| Crystal | Space group | Method | Linear pressure coefficient of Eg [meV/GPa] | Theoretical dE_g/d ln V [eV] | Theoretical logarithmic volume derivative of the minimum direct bandgap [eV] | Bulk modulus (K) [GPa] |
|---|---|---|---|---|---|---|
| K3AlSe3 | P21/c | r²SCAN+rVV10 | 171 | -3.50 | -3.75 | 20.4 |
| Cs4PbO3 | P21 | r²SCAN+rVV10 | 116 | -2.49 | -1.54 | 21.6 |